r²SCAN+rVV10 predicts that C4H4CdN6S4 (C2/c) has a hull distance of 215 meV atom⁻¹, an atomisation energy per atom of 4.35 eV/atom and a theoretical density of 2.44 g/cm^3.